Simulation summary

- YCuAu2 (space group Pmmn): r2SCAN+rVV10 volume 18 Å³/atom
- Bi4ZnMgSe8 (space group R3m, No. 160): DFT (r2SCAN) volume 29 Å³/atom
- AuYSTe (space group R-3m, No. 166): DFT (r2SCAN) volume 26 Å³/atom
- Pd2ZrPb3 (space group Fmm2): hybrid DFT (HSE06) volume 22 Å³/atom
- AlGa4ScN6 (space group P3m1, No. 156): DFT (PBEsol) volume 12 Å³/atom
- CsHf11Bi3 (space group C2/m): r2SCAN+rVV10 volume 26 Å³/atom
- CdPd2Si (space group P2_1, No. 4): DFT (r2SCAN) volume 16 Å³/atom
- Cs3NaRe6C6N6S8 (space group Pmna, No. 53): DFT (r2SCAN) volume 23 Å³/atom